According to DFT (r2SCAN), Pt5AuZn4 (P4/mmm) has a R at λ = 450 nm of 53 %, a R at λ = 550 nm of 59 %, a R at λ = 633 nm of 62 % and a R at λ = 650 nm of 63 %. According to DFT (r2SCAN), Ca2IrInN (P4/mmm) has a R at λ = 450 nm of 56 %, a R at λ = 550 nm of 60 %, a R at λ = 633 nm of 60 % and a R at λ = 650 nm of 61 %. According to DFT (r2SCAN), Ca2Pt3InGa4 (P-4m2) has a R at λ = 450 nm of 52 %, a R at λ = 550 nm of 61 %, a R at λ = 633 nm of 68 % and a R at λ = 650 nm of 68 %. At the DFT (r2SCAN) level, Mg3RhIn3 (C2/m) shows a R at λ = 450 nm of 68 %, a R at λ = 550 nm of 66 %, a R at λ = 633 nm of 66 % and a R at λ = 650 nm of 67 %. At the DFT (r2SCAN) level, V2CrCoIr2Al2 (P-4m2) shows a R at λ = 450 nm of 62 %, a R at λ = 550 nm of 53 %, a R at λ = 633 nm of 50 % and a R at λ = 650 nm of 49 %. According to DFT (r2SCAN), Y4IrPd2 (R-3m) has a R at λ = 450 nm of 42 %, a R at λ = 550 nm of 46 %, a R at λ = 633 nm of 52 % and a R at λ = 650 nm of 53 %. At the DFT (r2SCAN) level, Mg2Ag9Ga (P4/mmm) shows a R at λ = 450 nm of 53 %, a R at λ = 550 nm of 77 %, a R at λ = 633 nm of 88 % and a R at λ = 650 nm of 89 %. According to DFT (r2SCAN), ScRh2Ge (P4/mmm) has a R at λ = 450 nm of 53 %, a R at λ = 550 nm of 48 %, a R at λ = 633 nm of 50 % and a R at λ = 650 nm of 50 %. At the DFT (r2SCAN) level, Na2MgCrH6 (P4/mmm) shows a R at λ = 450 nm of 7 %, a R at λ = 550 nm of 5 %, a R at λ = 633 nm of 10 % and a R at λ = 650 nm of 16 %. At the DFT (r2SCAN) level, PrPt5 (P6/mmm) shows a R at λ = 450 nm of 59 %, a R at λ = 550 nm of 67 %, a R at λ = 633 nm of 64 % and a R at λ = 650 nm of 64 %. According to DFT (r2SCAN), Rh3SnB (R-3m) has a R at λ = 450 nm of 63 %, a R at λ = 550 nm of 59 %, a R at λ = 633 nm of 60 % and a R at λ = 650 nm of 61 %. According to DFT (r2SCAN), Y3Sc2Rh3 (Cmcm) has a R at λ = 450 nm of 49 %, a R at λ = 550 nm of 48 %, a R at λ = 633 nm of 50 % and a R at λ = 650 nm of 52 %. At the DFT (r2SCAN) level, ZrTi2As (Cmcm) shows a R at λ = 450 nm of 49 %, a R at λ = 550 nm of 47 %, a R at λ = 633 nm of 51 % and a R at λ = 650 nm of 52 %. According to DFT (r2SCAN), Ca2Ir4GaGe3 (P-4m2) has a R at λ = 450 nm of 53 %, a R at λ = 550 nm of 51 %, a R at λ = 633 nm of 56 % and a R at λ = 650 nm of 56 %. At the DFT (r2SCAN) level, Fe7Co (Im-3m) shows a R at λ = 450 nm of 53 %, a R at λ = 550 nm of 51 %, a R at λ = 633 nm of 53 % and a R at λ = 650 nm of 54 %. At the DFT (r2SCAN) level, Pd5In (C2/m) shows a R at λ = 450 nm of 56 %, a R at λ = 550 nm of 61 %, a R at λ = 633 nm of 63 % and a R at λ = 650 nm of 64 %. According to DFT (r2SCAN), NbAuGaAl (Pmmm) has a R at λ = 450 nm of 45 %, a R at λ = 550 nm of 47 %, a R at λ = 633 nm of 45 % and a R at λ = 650 nm of 45 %. According to DFT (r2SCAN), Ba2Pt2GaSn3 (Cm) has a R at λ = 450 nm of 42 %, a R at λ = 550 nm of 43 %, a R at λ = 633 nm of 46 % and a R at λ = 650 nm of 46 %. According to DFT (r2SCAN), Hf3Cu6Ga5 (Immm) has a R at λ = 450 nm of 44 %, a R at λ = 550 nm of 50 %, a R at λ = 633 nm of 52 % and a R at λ = 650 nm of 52 %. According to DFT (r2SCAN), ScNiGaN (P4/nmm) has a R at λ = 450 nm of 38 %, a R at λ = 550 nm of 42 %, a R at λ = 633 nm of 42 % and a R at λ = 650 nm of 41 %. At the DFT (r2SCAN) level, Y3RhIn3Ge2 (P-62m) shows a R at λ = 450 nm of 55 %, a R at λ = 550 nm of 48 %, a R at λ = 633 nm of 51 % and a R at λ = 650 nm of 50 %. At the DFT (r2SCAN) level, MnCoCuZn (F-43m) shows a R at λ = 450 nm of 39 %, a R at λ = 550 nm of 57 %, a R at λ = 633 nm of 59 % and a R at λ = 650 nm of 61 %. At the DFT (r2SCAN) level, LaPd2P2 (P4/nmm) shows a R at λ = 450 nm of 42 %, a R at λ = 550 nm of 43 %, a R at λ = 633 nm of 40 % and a R at λ = 650 nm of 40 %. According to DFT (r2SCAN), Hf2IrPt5 (Pbam) has a R at λ = 450 nm of 55 %, a R at λ = 550 nm of 49 %, a R at λ = 633 nm of 54 % and a R at λ = 650 nm of 55 %.